Calculated properties

orthorhombic MgSrZn₂ (Pnma)
functional: DFT (r2SCAN)
elastic tensor component C11: 52.6 GPa
elastic tensor component C12: 33.7 GPa
elastic tensor component C13: 21.8 GPa
elastic tensor component C22: 58.6 GPa
elastic tensor component C23: 30.3 GPa
elastic tensor component C33: 60.9 GPa

orthorhombic CuPd₂Ti₃ (Cmmm)
functional: DFT (r2SCAN)
elastic tensor component C44: 80.0 GPa
elastic tensor component C55: 82.6 GPa
elastic tensor component C66: 83.4 GPa

orthorhombic Pd₂Pt₅Rh (Fmmm)
functional: DFT (r2SCAN)
elastic tensor component C11: 382 GPa
elastic tensor component C12: 203 GPa
elastic tensor component C13: 148 GPa
elastic tensor component C22: 312 GPa
elastic tensor component C23: 195 GPa
elastic tensor component C33: 376 GPa

orthorhombic Ni₃PtZr₄ (Pmm2)
functional: DFT (r2SCAN)
elastic tensor component C11: 200 GPa
elastic tensor component C12: 139 GPa
elastic tensor component C13: 109 GPa
elastic tensor component C22: 224 GPa
elastic tensor component C23: 128 GPa
elastic tensor component C33: 223 GPa

Pr3Zn11 (Immm)
functional: DFT (r2SCAN)
elastic tensor component C11: 151 GPa
elastic tensor component C12: 57.9 GPa
elastic tensor component C13: 28.9 GPa
elastic tensor component C22: 110 GPa
elastic tensor component C23: 61.8 GPa
elastic tensor component C33: 128 GPa

rhombohedral CdTe₂Zn (R3m)
functional: r2SCAN+rVV10
elastic tensor component C11: 72.5 GPa
elastic tensor component C12: 32.7 GPa
elastic tensor component C13: 30.5 GPa
elastic tensor component C33: 83.8 GPa
elastic tensor component C44: 15.6 GPa
elastic tensor component C14: -6.3 GPa

γ-CaP2O6 (Cc)
functional: DFT (r2SCAN)
elastic tensor component C44: 38.9 GPa
elastic tensor component C55: 39.0 GPa
elastic tensor component C66: 35.6 GPa
elastic tensor component C15: 6.2 GPa
elastic tensor component C25: 2.1 GPa
elastic tensor component C35: 13.4 GPa

Rb7SmFe6O2(PO4)8 (P-1)
functional: r2SCAN+U
elastic tensor component C44: 36.8 GPa
elastic tensor component C55: 24.2 GPa
elastic tensor component C66: 27.1 GPa
elastic tensor component C14: 6.2 GPa
elastic tensor component C15: -0.7 GPa
elastic tensor component C16: 15.2 GPa

orthorhombic Au₃Zn₂ (Fdd2)
functional: DFT (r2SCAN)
elastic tensor component C44: 44.0 GPa
elastic tensor component C55: 41.8 GPa
elastic tensor component C66: 22.9 GPa

SrNiCo2F8 (P2/m)
functional: r2SCAN+U
elastic tensor component C44: 23.7 GPa
elastic tensor component C55: 76.1 GPa
elastic tensor component C66: 30.4 GPa
elastic tensor component C15: 5.5 GPa
elastic tensor component C25: 23.7 GPa
elastic tensor component C35: 10.6 GPa

Hg3BeS4 (I-42m)
functional: DFT (r2SCAN)
elastic tensor component C11: 86.8 GPa
elastic tensor component C12: 58.0 GPa
elastic tensor component C13: 57.8 GPa
elastic tensor component C33: 83.9 GPa
elastic tensor component C44: 28.8 GPa
elastic tensor component C66: 33.4 GPa

orthorhombic PbSe₃ (Pnma)
functional: r2SCAN+rVV10
elastic tensor component C11: 21.7 GPa
elastic tensor component C12: 25.1 GPa
elastic tensor component C13: 21.5 GPa
elastic tensor component C22: 78.7 GPa
elastic tensor component C23: 26.3 GPa
elastic tensor component C33: 42.6 GPa

orthorhombic NbPt₄Rh (Cmmm)
functional: DFT (r2SCAN)
elastic tensor component C44: 103 GPa
elastic tensor component C55: 135 GPa
elastic tensor component C66: 114 GPa

L12 ErPt₃
functional: DFT (r2SCAN)
elastic tensor component C11: 280 GPa
elastic tensor component C12: 155 GPa
elastic tensor component C44: 98.8 GPa

Sb2Se2S (R-3m)
functional: r2SCAN+rVV10
elastic tensor component C11: 97.9 GPa
elastic tensor component C12: 26.0 GPa
elastic tensor component C13: 19.2 GPa
elastic tensor component C33: 38.0 GPa
elastic tensor component C44: 17.7 GPa
elastic tensor component C14: -8.9 GPa

monoclinic Fe₆GeNi (C2/m)
functional: DFT (r2SCAN)
elastic tensor component C46: -41.5 GPa

orthorhombic BaMgPSbSr (Cmc2₁)
functional: r2SCAN+rVV10 and r2SCAN
elastic tensor component C11: 83.6 GPa
elastic tensor component C12: 28.8 GPa
elastic tensor component C13: 27.8 GPa
elastic tensor component C22: 62.3 GPa
elastic tensor component C23: 21.8 GPa
elastic tensor component C33: 62.9 GPa

triclinic Ag₉Ge₂NO₁₁ (P1)
functional: DFT (r2SCAN)
elastic tensor component C45: -2.4 GPa
elastic tensor component C46: -1.0 GPa
elastic tensor component C56: 2.2 GPa

triclinic Ag₄CaF₆ (P1)
functional: DFT (r2SCAN)
elastic tensor component C11: 85.4 GPa
elastic tensor component C12: 59.4 GPa
elastic tensor component C13: 59.1 GPa
elastic tensor component C22: 101 GPa
elastic tensor component C23: 69.6 GPa
elastic tensor component C33: 92.7 GPa

hexagonal MoS₂Te₂W (P-6m2)
functional: r2SCAN+rVV10
elastic tensor component C11: 184 GPa
elastic tensor component C12: 49.5 GPa
elastic tensor component C13: 11.1 GPa
elastic tensor component C33: 48.3 GPa
elastic tensor component C44: 16.3 GPa

hexagonal Au₂CoZr₆ (P-62m)
functional: DFT (r2SCAN)
elastic tensor component C11: 168 GPa
elastic tensor component C12: 102 GPa
elastic tensor component C13: 103 GPa
elastic tensor component C33: 152 GPa
elastic tensor component C44: 22.3 GPa

monoclinic IrMg₃Zn₂ (P2/m)
functional: DFT (r2SCAN)
elastic tensor component C12: 81.0 GPa
elastic tensor component C22: 126 GPa
elastic tensor component C23: 63.5 GPa
elastic tensor component C33: 167 GPa

hexagonal AlHfPt (P-62m)
functional: DFT (r2SCAN)
elastic tensor component C11: 237 GPa
elastic tensor component C12: 112 GPa
elastic tensor component C13: 171 GPa
elastic tensor component C33: 193 GPa
elastic tensor component C44: 93.6 GPa

BaTi11O20 (P-1)
functional: r2SCAN+U
elastic tensor component C45: -1.5 GPa
elastic tensor component C46: 2.7 GPa
elastic tensor component C56: 2.6 GPa

monoclinic Al₂Au₄Zr₃ (C2/m)
functional: DFT (r2SCAN)
elastic tensor component C44: 57.2 GPa
elastic tensor component C55: 57.4 GPa
elastic tensor component C66: 70.2 GPa
elastic tensor component C15: -28.9 GPa
elastic tensor component C25: -4.5 GPa
elastic tensor component C35: -26.2 GPa

monoclinic GdO₆Y₃ (C2)
functional: r2SCAN and HSE06
elastic tensor component C44: 72.3 GPa
elastic tensor component C55: 53.4 GPa
elastic tensor component C66: 72.2 GPa
elastic tensor component C15: 0.3 GPa
elastic tensor component C25: 0.1 GPa
elastic tensor component C35: 0.4 GPa

monoclinic Te₄Ti₂V (C2/m)
functional: r2SCAN+rVV10
elastic tensor component C44: 42.8 GPa
elastic tensor component C55: 34.2 GPa
elastic tensor component C66: 40.2 GPa
elastic tensor component C15: -13.0 GPa
elastic tensor component C25: 6.6 GPa
elastic tensor component C35: 5.5 GPa

MnCo2Ga3 (P4/mmm)
functional: DFT (r2SCAN)
elastic tensor component C11: 208 GPa
elastic tensor component C12: 65.4 GPa
elastic tensor component C13: 117 GPa
elastic tensor component C33: 149 GPa
elastic tensor component C44: 104 GPa
elastic tensor component C66: 95.6 GPa

monoclinic C₄Nb₃Ta₂ (C2/m)
functional: DFT (r2SCAN)
elastic tensor component C11: 447 GPa
elastic tensor component C12: 159 GPa
elastic tensor component C13: 158 GPa
elastic tensor component C22: 505 GPa
elastic tensor component C23: 125 GPa
elastic tensor component C33: 542 GPa

TiMn2C (P4/nmm)
functional: DFT (r2SCAN)
elastic tensor component C11: 281 GPa
elastic tensor component C12: 81.4 GPa
elastic tensor component C13: 55.7 GPa
elastic tensor component C33: 224 GPa
elastic tensor component C44: 113 GPa
elastic tensor component C66: 160 GPa

tetragonal Cu₂F₇K₃ (I4/mmm)
functional: DFT (r2SCAN)
elastic tensor component C11: 83.9 GPa
elastic tensor component C12: 39.7 GPa
elastic tensor component C13: 44.8 GPa
elastic tensor component C33: 108 GPa
elastic tensor component C44: 19.9 GPa
elastic tensor component C66: 26.3 GPa

orthorhombic CaInZn₁₀ (Pmmm)
functional: DFT (r2SCAN)
elastic tensor component C44: 11.5 GPa
elastic tensor component C55: 27.6 GPa
elastic tensor component C66: 22.7 GPa